Q: What does DFT-PBEsol give for BeCuP (beryllium copper phosphide) (P63mc)?
A: The isotropic shear modulus μ (Hill approximation) is 44.00 GPa, the Young's modulus E in the Hill approximation is 113.1 GPa, the C11 is 206.5 GPa, the C12 is 49.39 GPa, the C13 is 39.19 GPa and the C33 is 138.0 GPa.

Q: What does HSE06+BSE give for Ca2Zn2OSe2F2 (I4/mmm)?
A: The exciton binding energy (lowest direct state) is 0.539 eV and the BSE refractive index at 589 nm is 2.419.

Q: What does DFT-r2SCAN give for Hf2Mn3Si (C2/m)?
A: The net spin moment is 0.27 μ_B/atom.

Task: estimate the HSE06+SOC result for MgGa2SiAs4 (I-42m).
Answer: ratio of a-axis electrical conductivity to relaxation time at 900 K without doping 0.00048 ×10¹⁸ per Ω m s and σcc/τ at zero doping and T = 900 K 0.00040 ×10¹⁸ per Ω m s

Q: What does r²SCAN with HSE06 band edges give for the O self-interstitial in reidite (ZrSiO4) (I41/a)?
A: The zero-phonon line energy E_ZPL for capture of an electron by the defect with charge +1 is 4.78 eV, the structural relaxation energy after a defect of charge +1 captures an electron is 1.16 eV, the mean energy of the phonons coupled to electron capture by a center of charge +1 is 74 meV, the lower bound on the electron–phonon coupling strength (Huang–Rhys S) for electron capture at defect charge +1 is 15.7, the classical barrier for nonradiative electron capture in the +1 charge state is 2.83 eV and the emission maximum assuming radiative electron capture by a center of charge +1 is 3.62 eV.

Q: What does DFT-r2SCAN give for Tl3TeBr (C2/m) (-1.5% isotropic strain within the (100) plane)?
A: The min. optical phonon freq. at Γ (imag. as negative) is 15.22 1/cm.

Task: estimate the DFT-r2SCAN result for La3Ru2 (R-3c).
Answer: bare Drude plasma energy 2.83 eV, lowest principal unscreened plasma frequency 2.63 eV, lowest plasmon frequency 9.65 eV, solar absorptance αs (opaque) 45 %, luminous transmittance of a 10 nm thick film 19 % and width of the hyperbolic region 0.00 eV

Q: What does DFT-r2SCAN give for intermetallic Pt3Cu4 (R3)?
A: The bulk resistivity times mean free path along the axis where the product is largest is 12.5 ×10⁻¹⁶ Ω m².

Task: estimate the DFT-r2SCAN result for Cd5OS4 (I-4m2) (at a temperature of 300 K).
Answer: 3rd-order/2nd-order force ratio in percent for thermal displacements with classical statistics 24, percentage share of four-phonon interactions in the scattering of heat-conducting phonons 30 and coherence contribution to lattice thermal conductivity in percent 2

Q: What does rVV10 give for CH7P7O4 (Pc) (under 1.5 GPa)?
A: The maximum first-shell bond length around phosphorus is 2.296 Å and the change in cell volume is -8.039 %.

Task: estimate the DFT-r2SCAN result for Na5PuO6 (sodium plutonium oxide) (C2/m).
Answer: vibrational contribution to the free energy at 50 K 54 meV/atom, vibrational contribution to the free energy at 100 K 53 meV/atom, vibrational contribution to the free energy at 200 K 42 meV/atom, vibrational contribution to the free energy at 298 K 23 meV/atom, vibrational contribution to the free energy at 600 K -74 meV/atom and vibrational contribution to the free energy at 1000 K -259 meV/atom

Task: estimate the r²SCAN+rVV10 result for a-Ge48Te52 (at.%) (remark: a learned potential made the glass).
Answer: volumetric mass density 5.56 g/cm³

Q: What does r²SCAN+rVV10 give for BaY2Te4 (barium yttrium telluride) (Cmcm) (remark: without LO-TO splitting)?
A: The maximum zone-center phonon frequency (no LO-TO splitting) is 190 1/cm.

Task: estimate the DFT-r2SCAN result for defect chalcopyrite ZnGa2Se4 (I-4) (at 300 K).
Answer: cutoff frequency for 50% of the phonon heat transport in 100 nm grains 51 1/cm and cutoff frequency for 90% of the phonon heat transport in 100 nm grains 91 1/cm

Task: estimate the DFT-r2SCAN result for BaCaGa3 (Cmcm).
Answer: main component Vzz of the EFG tensor at Ba -4.42 ×10²¹ V/m², quadrupole asymmetry parameter for barium 0.60, Ba quadrupolar coupling magnitude 25.2 MHz, highest pure quadrupole resonance frequency of barium 13.3 MHz, main component Vzz of the EFG tensor at Ca -0.99 ×10²¹ V/m² and quadrupole asymmetry parameter for calcium 0.76

Task: estimate the DFT-HSE06 result for the Zn 2p3/2 XPS peak of beta-NaFeO2-type ZnGeN2.
Answer: binding energy relative to the valence band maximum 1016.88 eV

Task: estimate the DFT-r2SCAN result for Ac2O2(O2) (C2/m).
Answer: ΔE(VB1–VB2) 0.16 eV

Task: estimate the r²SCAN+DMFT at 600 K with a fixed double counting, paramagnetic result for intermetallic TiNbMn3Al (P63mc) (double counting: fixed, bands: r2scan, kelvin: 600).
Answer: DMFT spectral gap in the paramagnetic state 0.0 eV, largest PM-state long-lived site magnetic moment along one axis calculated with DMFT 0.72 μ_B and maximum instantaneous local moment along a single axis (DMFT) 2.14 μ_B

Task: estimate the DFT-r2SCAN result for intermetallic Sr2In3 (Cmce).
Answer: avg. Bader charge (Sr) 1.32 e and avg. Bader charge (In) -0.88 e

Task: estimate the DFT-r2SCAN result for Fe substituting for Co (site 3 of 4) in Co7Pd3 (P-6m2) (14.3% Fe).
Answer: lattice parameter a 2.608 Å, unit cell dimension c 20.86 Å, mean dopant-site bond length (CN = 12) 2.637 Å and atomic volume change ΔΩ/Ω0 1.065 %

Q: What does DFT-r2SCAN give for CaAl2O4 (calcium aluminum oxide) (P4122)?
A: The net spin moment is 0.00 μ_B/atom.

Q: What does DFT-r2SCAN give for the CoW/SiO2 interface (remark: a learned potential made the glass)?
A: The WF_eff is 4.364 eV and the Φm,vac (separated metal slab) is 4.454 eV.

Q: What does DFT-r2SCAN give for the (101) surface of SrRuO4 (strontium ruthenium oxide) (I41/a) (Sr-terminated, with O beneath, from the bulk band edges)?
A: The VBM depth below vacuum is 4.26 eV.

Q: What does DFT-r2SCAN give for MgBeO2 (magnesium beryllium oxide) (Pna21)?
A: The √⟨u_a²⟩ of Mg at 298 K is 0.071 Å, the rms displacement of Mg along the b axis at 298 K is 0.071 Å, the rms vibrational amplitude of magnesium in the c direction at 298 K is 0.083 Å, the √⟨u_a²⟩ of Be at 298 K is 0.075 Å, the rms displacement of Be along the b axis at 298 K is 0.070 Å and the rms vibrational amplitude of beryllium in the c direction at 298 K is 0.070 Å.